Simulation summary

r2SCAN run on AlSnTe [No. 166], temperature: 600, doping: 20 finished: two-signed Seebeck coefficient at 600 K = 0 μV/K